r2SCAN+rVV10 predicts that GeSbTe glass (atomic ratio Ge:Sb:Te = 48:14:38) (remark: a learned potential made the glass; its conductivities tend to be high) has a κ_min (Cahill-Pohl, 300 K) of 0.33 W/m-K, a Cahill-Pohl minimum thermal conductivity at high temperature of 0.34 W/m-K, a P-wave velocity VP of 2.80 km/s and a transverse sound speed cT of 1.56 km/s.